Calculated properties

Y2ThGeON4 in I4/mcm was studied in HSE06 hybrid DFT, where its calculated E_g equals 3.55 eV.